First-principles data

* cubic double perovskite barium zinc tungstate: r2SCANh (remark: of the electrons alone, at long wavelengths) refractive index n 2.09, birefringence δ 0.000
* Hf3Ti7O20 [No. 13]: HSE06, of the electrons alone, at long wavelengths refractive index n 2.301, birefringence δ 0.145
* Y5AlSi6O21 [C2]: PBE0, of the electrons alone, at long wavelengths refractive index n 1.722, birefringence δ 0.052
* HoFeO3 [Pnma]: RPBE (remark: of the electrons alone, at long wavelengths) refractive index n 3.16, birefringence δ 0.166; vs lab value: size of the birefringence 0.042 (orthorhombic perovskite, at 633 nm)